Simulation summary

r2SCAN+rVV10 run on In3Se4 [#166] finished: 298 K rms displacement ⟨u_c²⟩^(1/2) of indium atoms = 0.134 Å, In RMS displacement ⊥ c at 298 K = 0.115 Å, 298 K rms displacement ⟨u_c²⟩^(1/2) of selenium atoms = 0.113 Å, Se RMS displacement ⊥ c at 298 K = 0.114 Å
r2SCAN run on Sc3GeSe2 [#71] finished: rms displacement of Sc along the a axis at 298 K = 0.086 Å, b-axis RMS displacement of Sc at 298 K = 0.083 Å, 298 K rms displacement ⟨u_c²⟩^(1/2) of scandium atoms = 0.085 Å, rms displacement of Ge along the a axis at 298 K = 0.075 Å, b-axis RMS displacement of Ge at 298 K = 0.074 Å, 298 K rms displacement ⟨u_c²⟩^(1/2) of germanium atoms = 0.075 Å
r2SCAN run on glauberite (Na2Ca(SO4)2) finished: rms displacement of Na along the a axis at 298 K = 0.139 Å, b-axis RMS displacement of Na at 298 K = 0.152 Å, 298 K rms displacement ⟨u_c²⟩^(1/2) of sodium atoms = 0.141 Å, rms displacement of Ca along the a axis at 298 K = 0.097 Å, b-axis RMS displacement of Ca at 298 K = 0.086 Å, 298 K rms displacement ⟨u_c²⟩^(1/2) of calcium atoms = 0.115 Å
r2SCAN+U run on ZnIn2VO6 [#1] finished: rms displacement of V along the a axis at 298 K = 0.066 Å, b-axis RMS displacement of V at 298 K = 0.062 Å, 298 K rms displacement ⟨u_c²⟩^(1/2) of vanadium atoms = 0.067 Å, rms displacement of O along the a axis at 298 K = 0.075 Å, b-axis RMS displacement of O at 298 K = 0.077 Å, 298 K rms displacement ⟨u_c²⟩^(1/2) of oxygen atoms = 0.082 Å
r2SCAN run on Ca3Al2N4 [#52] finished: rms displacement of N along the a axis at 298 K = 0.084 Å, b-axis RMS displacement of N at 298 K = 0.073 Å, 298 K rms displacement ⟨u_c²⟩^(1/2) of nitrogen atoms = 0.089 Å
r2SCAN run on Gd3OsO7 [#38] finished: rms displacement of Gd along the a axis at 298 K = 0.067 Å, b-axis RMS displacement of Gd at 298 K = 0.072 Å, 298 K rms displacement ⟨u_c²⟩^(1/2) of gadolinium atoms = 0.104 Å, rms displacement of Os along the a axis at 298 K = 0.047 Å, b-axis RMS displacement of Os at 298 K = 0.052 Å, 298 K rms displacement ⟨u_c²⟩^(1/2) of osmium atoms = 0.072 Å
r2SCAN run on InPO4 [#62] finished: rms displacement of O along the a axis at 298 K = 0.092 Å, b-axis RMS displacement of O at 298 K = 0.085 Å, 298 K rms displacement ⟨u_c²⟩^(1/2) of oxygen atoms = 0.092 Å
r2SCAN run on LaCu2O4 [#15] finished: rms displacement of La along the a axis at 298 K = 0.073 Å, b-axis RMS displacement of La at 298 K = 0.065 Å, 298 K rms displacement ⟨u_c²⟩^(1/2) of lanthanum atoms = 0.072 Å, rms displacement of Cu along the a axis at 298 K = 0.076 Å, b-axis RMS displacement of Cu at 298 K = 0.060 Å, 298 K rms displacement ⟨u_c²⟩^(1/2) of copper atoms = 0.076 Å
r2SCAN run on Tb2Cu(SO4)2(OH)4 [#14] finished: rms displacement of O along the a axis at 298 K = 0.098 Å, b-axis RMS displacement of O at 298 K = 0.106 Å, 298 K rms displacement ⟨u_c²⟩^(1/2) of oxygen atoms = 0.102 Å
r2SCAN run on CoAuS2 [#166] finished: 298 K rms displacement ⟨u_c²⟩^(1/2) of cobalt atoms = 0.062 Å, Co RMS displacement ⊥ c at 298 K = 0.063 Å, 298 K rms displacement ⟨u_c²⟩^(1/2) of gold atoms = 0.066 Å, Au RMS displacement ⊥ c at 298 K = 0.129 Å, 298 K rms displacement ⟨u_c²⟩^(1/2) of sulfur atoms = 0.065 Å, S RMS displacement ⊥ c at 298 K = 0.072 Å
r2SCAN+U run on Ba3Fe2TeO9 [#186] finished: 298 K rms displacement ⟨u_c²⟩^(1/2) of oxygen atoms = 0.092 Å, O RMS displacement ⊥ c at 298 K = 0.090 Å
r2SCAN run on Cs4IrO4 [C2/m] finished: rms displacement of Cs along the a axis at 298 K = 0.143 Å, b-axis RMS displacement of Cs at 298 K = 0.139 Å, 298 K rms displacement ⟨u_c²⟩^(1/2) of cesium atoms = 0.141 Å, rms displacement of Ir along the a axis at 298 K = 0.107 Å, b-axis RMS displacement of Ir at 298 K = 0.098 Å, 298 K rms displacement ⟨u_c²⟩^(1/2) of iridium atoms = 0.111 Å
r2SCAN run on Rh2Al5 [#194] finished: 298 K rms displacement ⟨u_c²⟩^(1/2) of rhodium atoms = 0.060 Å, Rh RMS displacement ⊥ c at 298 K = 0.063 Å, 298 K rms displacement ⟨u_c²⟩^(1/2) of aluminum atoms = 0.088 Å, Al RMS displacement ⊥ c at 298 K = 0.079 Å
r2SCAN run on Sr3Zn2P4 [#12] finished: rms displacement of P along the a axis at 298 K = 0.087 Å, b-axis RMS displacement of P at 298 K = 0.098 Å, 298 K rms displacement ⟨u_c²⟩^(1/2) of phosphorus atoms = 0.089 Å
r2SCAN run on BiSiF7 [P21] finished: rms displacement of Bi along the a axis at 298 K = 0.081 Å, b-axis RMS displacement of Bi at 298 K = 0.084 Å, 298 K rms displacement ⟨u_c²⟩^(1/2) of bismuth atoms = 0.077 Å, rms displacement of Si along the a axis at 298 K = 0.078 Å, b-axis RMS displacement of Si at 298 K = 0.081 Å, 298 K rms displacement ⟨u_c²⟩^(1/2) of silicon atoms = 0.074 Å
r2SCAN+U run on CoTeO3 [#62] finished: rms displacement of O along the a axis at 298 K = 0.089 Å, b-axis RMS displacement of O at 298 K = 0.083 Å, 298 K rms displacement ⟨u_c²⟩^(1/2) of oxygen atoms = 0.086 Å
r2SCAN+rVV10 run on AgGaSiSe4 [#82] finished: 298 K rms displacement ⟨u_c²⟩^(1/2) of selenium atoms = 0.125 Å, Se RMS displacement ⊥ c at 298 K = 0.112 Å
r2SCAN run on Mg6Se5S [#12] finished: rms displacement of Mg along the a axis at 298 K = 0.104 Å, b-axis RMS displacement of Mg at 298 K = 0.104 Å, 298 K rms displacement ⟨u_c²⟩^(1/2) of magnesium atoms = 0.105 Å, rms displacement of Se along the a axis at 298 K = 0.085 Å, b-axis RMS displacement of Se at 298 K = 0.085 Å, 298 K rms displacement ⟨u_c²⟩^(1/2) of selenium atoms = 0.086 Å
r2SCAN run on Ba4LaRu3O12 [#12] finished: rms displacement of Ba along the a axis at 298 K = 0.100 Å, b-axis RMS displacement of Ba at 298 K = 0.102 Å, 298 K rms displacement ⟨u_c²⟩^(1/2) of barium atoms = 0.117 Å, rms displacement of La along the a axis at 298 K = 0.075 Å, b-axis RMS displacement of La at 298 K = 0.075 Å, 298 K rms displacement ⟨u_c²⟩^(1/2) of lanthanum atoms = 0.069 Å
r2SCAN run on Y3O3S [#148] finished: 298 K rms displacement ⟨u_c²⟩^(1/2) of yttrium atoms = 0.068 Å, Y RMS displacement ⊥ c at 298 K = 0.066 Å, 298 K rms displacement ⟨u_c²⟩^(1/2) of oxygen atoms = 0.076 Å, O RMS displacement ⊥ c at 298 K = 0.076 Å, 298 K rms displacement ⟨u_c²⟩^(1/2) of sulfur atoms = 0.069 Å, S RMS displacement ⊥ c at 298 K = 0.077 Å
r2SCAN run on Rb2CaP2O6 [#166] finished: 298 K rms displacement ⟨u_c²⟩^(1/2) of oxygen atoms = 0.124 Å, O RMS displacement ⊥ c at 298 K = 0.108 Å
r2SCAN run on Hf5Si4 [P41212] finished: 298 K rms displacement ⟨u_c²⟩^(1/2) of hafnium atoms = 0.061 Å, Hf RMS displacement ⊥ c at 298 K = 0.060 Å, 298 K rms displacement ⟨u_c²⟩^(1/2) of silicon atoms = 0.068 Å, Si RMS displacement ⊥ c at 298 K = 0.067 Å
r2SCAN run on Ca2LaTaO6 [Pc] finished: rms displacement of Ca along the a axis at 298 K = 0.084 Å, b-axis RMS displacement of Ca at 298 K = 0.078 Å, 298 K rms displacement ⟨u_c²⟩^(1/2) of calcium atoms = 0.091 Å, rms displacement of La along the a axis at 298 K = 0.082 Å, b-axis RMS displacement of La at 298 K = 0.077 Å, 298 K rms displacement ⟨u_c²⟩^(1/2) of lanthanum atoms = 0.082 Å
r2SCAN run on Y4Ga2O9 [#14] finished: rms displacement of O along the a axis at 298 K = 0.083 Å, b-axis RMS displacement of O at 298 K = 0.082 Å, 298 K rms displacement ⟨u_c²⟩^(1/2) of oxygen atoms = 0.090 Å
r2SCAN+U run on MgNiFe4O8 [C2/m] finished: rms displacement of Mg along the a axis at 298 K = 0.074 Å, b-axis RMS displacement of Mg at 298 K = 0.071 Å, 298 K rms displacement ⟨u_c²⟩^(1/2) of magnesium atoms = 0.068 Å, rms displacement of Ni along the a axis at 298 K = 0.060 Å, b-axis RMS displacement of Ni at 298 K = 0.065 Å, 298 K rms displacement ⟨u_c²⟩^(1/2) of nickel atoms = 0.062 Å
r2SCAN+U run on KBaMnO4 [#62] finished: rms displacement of Mn along the a axis at 298 K = 0.089 Å, b-axis RMS displacement of Mn at 298 K = 0.088 Å, 298 K rms displacement ⟨u_c²⟩^(1/2) of manganese atoms = 0.085 Å, rms displacement of O along the a axis at 298 K = 0.124 Å, b-axis RMS displacement of O at 298 K = 0.142 Å, 298 K rms displacement ⟨u_c²⟩^(1/2) of oxygen atoms = 0.131 Å
r2SCAN+U run on Sm2MnTiO6 [P21/c] finished: rms displacement of Sm along the a axis at 298 K = 0.074 Å, b-axis RMS displacement of Sm at 298 K = 0.066 Å, 298 K rms displacement ⟨u_c²⟩^(1/2) of samarium atoms = 0.074 Å, rms displacement of Mn along the a axis at 298 K = 0.073 Å, b-axis RMS displacement of Mn at 298 K = 0.072 Å, 298 K rms displacement ⟨u_c²⟩^(1/2) of manganese atoms = 0.069 Å
r2SCAN run on ordered Ba0.5Sr0.5ZnOSe [#156] finished: 298 K rms displacement ⟨u_c²⟩^(1/2) of barium atoms = 0.116 Å, Ba RMS displacement ⊥ c at 298 K = 0.095 Å, 298 K rms displacement ⟨u_c²⟩^(1/2) of strontium atoms = 0.110 Å, Sr RMS displacement ⊥ c at 298 K = 0.091 Å, 298 K rms displacement ⟨u_c²⟩^(1/2) of zinc atoms = 0.098 Å, Zn RMS displacement ⊥ c at 298 K = 0.114 Å
r2SCAN run on ordered Hf0.8Ti0.2C [#87] finished: 298 K rms displacement ⟨u_c²⟩^(1/2) of hafnium atoms = 0.046 Å, Hf RMS displacement ⊥ c at 298 K = 0.046 Å, 298 K rms displacement ⟨u_c²⟩^(1/2) of titanium atoms = 0.060 Å, Ti RMS displacement ⊥ c at 298 K = 0.056 Å, 298 K rms displacement ⟨u_c²⟩^(1/2) of carbon atoms = 0.059 Å, C RMS displacement ⊥ c at 298 K = 0.058 Å
r2SCAN+U run on Sr3Fe2O4Cl2 [#139] finished: 298 K rms displacement ⟨u_c²⟩^(1/2) of strontium atoms = 0.090 Å, Sr RMS displacement ⊥ c at 298 K = 0.083 Å, 298 K rms displacement ⟨u_c²⟩^(1/2) of iron atoms = 0.087 Å, Fe RMS displacement ⊥ c at 298 K = 0.067 Å, 298 K rms displacement ⟨u_c²⟩^(1/2) of oxygen atoms = 0.116 Å, O RMS displacement ⊥ c at 298 K = 0.078 Å
r2SCAN run on Sr3Ce2PaN6 [C2/m] finished: rms displacement of Sr along the a axis at 298 K = 0.084 Å, b-axis RMS displacement of Sr at 298 K = 0.082 Å, 298 K rms displacement ⟨u_c²⟩^(1/2) of strontium atoms = 0.077 Å, rms displacement of Ce along the a axis at 298 K = 0.063 Å, b-axis RMS displacement of Ce at 298 K = 0.062 Å, 298 K rms displacement ⟨u_c²⟩^(1/2) of cerium atoms = 0.073 Å
r2SCAN run on Sr2CoN2 [#139] finished: 298 K rms displacement ⟨u_c²⟩^(1/2) of strontium atoms = 0.081 Å, Sr RMS displacement ⊥ c at 298 K = 0.083 Å, 298 K rms displacement ⟨u_c²⟩^(1/2) of cobalt atoms = 0.073 Å, Co RMS displacement ⊥ c at 298 K = 0.092 Å, 298 K rms displacement ⟨u_c²⟩^(1/2) of nitrogen atoms = 0.079 Å, N RMS displacement ⊥ c at 298 K = 0.098 Å